According to GGA-PBEsol, orthorhombic AuCu2Sn (Amm2) has a cell volume V of 250.2 Å³ and a number of formula units Z of 4.

According to HSE, orthorhombic FeRuAl6 (Pmn21) has a unit cell volume (16 atoms) of 257.3 Å³.

According to HSE06+D3, monoclinic iodine monochloride (P21/c) has a unit cell volume of 531.4 Å³, a number of formula units Z of 8 and a volume per atom of 33.21 Å³.

At the r²SCAN level, trigonal SiB2O5 (P3121) shows a conventional cell volume (24 atoms) of 255.8 Å³.

At the r²SCAN level, tetragonal In5AgCu (I4mm) shows a unit-cell volume (14 atoms) of 306.1 Å³.

At the MS2 level, InPS4 (I-4) shows a unit cell volume (Z = 2) of 300.6 Å³.

At the GGA-PBEsol level, tetragonal ordered Al0.5Sc0.25In0.25N (I-4m2) shows a unit cell volume of 163.8 Å³ and a number of atoms in the cell of 16.

At the mBEEF level, monoclinic Na2YScTe4 (P2/m) shows a unit-cell volume of 243.7 Å³ and a number of atoms in the cell of 8.

According to WC, LiAg2Al3Te6 (P31m) has a conventional cell volume of 313.8 Å³ and a number of formula units Z of 1.

At the DFT-LDA level, omega-phase titanium shows a volume of the conventional unit cell (3 atoms) of 47.58 Å³.

According to SevenNet-l3i5+D3(BJ) (machine-learned potential), wurtzite cadmium telluride has a volume of the conventional unit cell of 139.4 Å³ and a number of atoms in the cell of 4.

According to r2SCAN+D3(BJ), trigonal ZrP2O6F2 (P-3m1) has a cell volume of 149.9 Å³ and a number of atoms in the cell of 11.

According to PW91, IrSi (Pm-3m) has a cell volume V (2 atoms) of 27.34 Å³.

At the r²SCAN level, cubic ordered Sc0.25Al0.75N (P-43m) shows a cell volume (8 atoms) of 91.07 Å³ and a volume per atom of 11.38 Å³.

At the SOGGA11 level, SrYAuSe3 (P21/m) shows a cell volume V (Z = 2) of 322.9 Å³.

According to r²SCAN, orthorhombic Fe2Al2Si3 (Cmcm) has a cell volume of 708.4 Å³, a number of formula units Z of 8 and a volume per atom of 12.65 Å³.